Calculations on VPu2Na3Se6 [C2/m] with r²SCAN yield a nearest neighbours (V–Se) of 2.70 Å, a nearest neighbours (Pu–Se) of 2.87 Å and a nearest neighbours (Na–Se) of 2.97 Å. With HSE06 + spin-orbit coupling, we obtain for free carriers (electrons) in CdSiSb2 [I-42d] a Seebeck coefficient at 900 K (doping 1e+18 per cm³) of -552 μV/K, a Seebeck coefficient at 900 K (doping 1e+19 per cm³) of -376 μV/K, a Seebeck coefficient at 900 K (doping 1e+20 per cm³) of -224 μV/K and a Seebeck coefficient at 900 K (doping 1e+21 per cm³) of -98 μV/K. With r²SCAN+rVV10, we obtain for Fe2BaSe3 [Pmc21] an energy above hull of 0.0 meV/atom, a cohesive energy of 4.45 eV/atom and a density of 5.44 g/cm³. With r²SCAN, we obtain for LaNiZn2 [R3m] a colour CIELAB (L*) of 79, a colour CIELAB (a*) of 6, a colour CIELAB (b*) of 0.00 and a colour CIELAB (C*) of 6. With r²SCAN, we obtain for Ti5Na4O12 [C2/m] a shear modulus of 57.3 GPa, a Young's modulus of 142 GPa, a Poisson ratio of 0.24, a density of 3.56 g/cm³, a hydrostatic bulk modulus of 85.0 GPa and a universal anisotropy index of 1.2. Calculations on the (101) surface plane of tetragonal IrV (4.4 Å thick film) with PBEsol yield a calculated band gap of 0.00 eV. Calculations on WC (tungsten carbide) [P213] with rSCAN yield a density of states within about 0.2 eV of the Fermi level of 0.442 states/eV per atom and an energy relative to the P4/nmm structure of 541.6 meV/atom. Calculations on NbTi2Te6 [P-31m] (spin-orbit: if heavy) with Eliashberg theory (on r²SCAN's linear response, with PBEsol's spin-orbit correction) yield a superconducting temperature by isotropic Eliashberg theory of 2.4 K, a superconducting temperature by anisotropic Eliashberg theory in r2SCAN, with any correction for spin-orbit coupling of 2.7 K, an electron-phonon coupling λ of 0.69, a logarithmic mean energy of the phonons that couple in r2SCAN, with any correction for spin-orbit coupling of 9.1 meV, a Sommerfeld coefficient γ in r2SCAN, with any correction for spin-orbit coupling of 20.72 mJ/(mol K²) and a London penetration depth without defects in r2SCAN, with any correction for spin-orbit coupling of 87 nm.